Within r2SCAN+rVV10, K7BiO2 [Cmmm] is found to have a principal EFG component V_zz at the Bi site of -49.9 ×10²¹ V/m², a (V_xx − V_yy)/V_zz at the Bi site of 1, a magnitude of C_Q(Bi) of 509 MHz, a Bi NQR frequency ν_NQR (highest line) of 77.6 MHz, a principal EFG component V_zz at the O site of 1.63 ×10²¹ V/m² and a (V_xx − V_yy)/V_zz at the O site of 0.28.

Within r2SCAN+rVV10, InSbSe3 [No. 62] is found to have a principal EFG component V_zz at the In site of -4.44 ×10²¹ V/m², a (V_xx − V_yy)/V_zz at the In site of 0.94, a magnitude of C_Q(In) of 82.9 MHz, an In NQR frequency ν_NQR (highest line) of 12.8 MHz, a principal EFG component V_zz at the Sb site of -18.1 ×10²¹ V/m² and a (V_xx − V_yy)/V_zz at the Sb site of 0.15.